{"compound": "IrPtO4", "space_group": "Cmmm", "method": "r2SCAN-L", "unit cell volume (12 atoms) [Å³]": 132.7}
{"compound": "Ba2Pa2O7", "space_group": "Fd-3m", "method": "r2SCANh", "unit cell volume [Å³]": 1554, "number of formula units Z": 8}
{"compound": "SrTl", "space_group": "Pm-3m", "method": "MACE-MPA-0 (machine-learned potential)", "unit cell volume (2 atoms) [Å³]": 69.88}
{"compound": "Co7OsPt24", "space_group": "Pm-3m", "method": "DFT (r2SCAN)", "unit cell volume (Z = 1) [Å³]": 466.2}
{"compound": "Mo4S2SeTe5", "space_group": "P3m1", "method": "rev-vdW-DF2", "unit cell volume [Å³]": 271.9, "number of formula units Z": 1, "volume per atom [Å³]": 22.66}
{"compound": "TeSe", "space_group": "P2", "method": "r2SCAN+D3(BJ)", "unit cell volume (Z = 3) [Å³]": 186.0, "volume per atom [Å³]": 31.01}
{"compound": "Hg8SeTe7", "space_group": "Pmm2", "method": "Stillinger-Weber (force field)", "unit cell volume [Å³]": 527.4, "number of formula units Z": 1}
{"compound": "WMoS2Se2", "space_group": "Pm", "method": "r2SCAN+rVV10", "unit cell volume (6 atoms) [Å³]": 116.2}
{"compound": "In3GaP4", "space_group": "P-43m", "method": "DFT (r2SCAN)", "unit cell volume [Å³]": 194.3, "number of formula units Z": 1}
{"compound": "PdPbF6", "space_group": "R-3m", "method": "DFT (PBEsol)", "unit cell volume (hexagonal axes) [Å³]": 320.2, "number of atoms in the cell": 24, "volume per atom [Å³]": 13.34}
{"compound": "β-Zr", "method": "LAK", "unit cell volume (2 atoms) [Å³]": 49.11}
{"compound": "ZrMoZn6", "space_group": "P4/mmm", "method": "hybrid DFT (HSE06)", "unit cell volume [Å³]": 126.8, "number of formula units Z": 1}
{"compound": "tetragonal Zn3P2", "method": "DFT (r2SCAN)", "unit cell volume (Z = 8) [Å³]": 731.1}
{"compound": "Li2GeVO5", "space_group": "P4/nmm", "method": "r2SCAN+rVV10", "unit cell volume [Å³]": 188.6, "number of formula units Z": 2, "volume per atom [Å³]": 10.48}
{"compound": "TiPdAgAl", "space_group": "F-43m", "method": "PET-MAD-S 1.6 (machine-learned potential)", "unit cell volume [Å³]": 251.2, "number of formula units Z": 4, "volume per atom [Å³]": 15.70}
{"compound": "In2GaPAs2", "space_group": "I-4m2", "method": "DFT (r2SCAN)", "unit cell volume [Å³]": 307.2, "number of atoms in the cell": 12}
{"compound": "kesterite Ag2ZnSiS4", "method": "hybrid DFT (HSE06)", "unit cell volume [Å³]": 337.2, "number of atoms in the cell": 16}
{"compound": "ZrRu2N3", "space_group": "P-3m1", "method": "PET-OMat-S (machine-learned potential)", "unit cell volume (6 atoms) [Å³]": 62.44, "volume per atom [Å³]": 10.41}
{"compound": "LuAlSi2", "space_group": "P-3m1", "method": "DFT (r2SCAN)", "unit cell volume (8 atoms) [Å³]": 149.4}
{"compound": "C9H4BrNS3", "space_group": "C2/c", "method": "r2SCAN+rVV10", "unit cell volume (144 atoms) [Å³]": 2033}
{"compound": "monoclinic GaTe", "method": "HSE06+D3", "unit cell volume (24 atoms) [Å³]": 684.7}
{"compound": "Sn2P", "space_group": "I4_1/amd", "method": "MACE-MPA-0 (machine-learned potential)", "unit cell volume [Å³]": 291.9, "number of atoms in the cell": 12}
{"compound": "Pd5ZnSe", "space_group": "P4/mmm", "method": "PET-MAD-S 1.6 (machine-learned potential)", "unit cell volume [Å³]": 109.6, "number of formula units Z": 1}
{"compound": "CaZnOS", "space_group": "P6_3mc", "method": "hybrid DFT (HSE06)", "unit cell volume [Å³]": 139.6, "number of atoms in the cell": 8}